DFT results

formula & space group & method & lowest Γ-point optical phonon frequency (PBEsol, negative if imaginary) [cm^-1] & GGA-PBEsol frequency of the top Gamma-point phonon excluding the LO shift [cm^-1] & lowest phonon frequency at cell-doubling q-points (PBEsol, negative if imaginary) [cm^-1] & largest imaginary phonon frequency from PBEsol (shown as negative, 0 if none) [cm^-1] & upper edge of the PBEsol phonon spectrum [cm^-1] & average phonon frequency (PBEsol) [cm^-1] \\
\hline
La2YAl & Cmcm & PBEsol, harmonic & 38 & 234 & 11 & 0 & 234 & 111 \\
CaEuLi4Pb2 & P4/mmm & PBEsol, harmonic & 57 & 321 & 41 & 0 & 336 & 191 \\